Ra3NaSbO6 (C2/c) / r2SCAN / magnetic moment per formula unit: 0.00 μB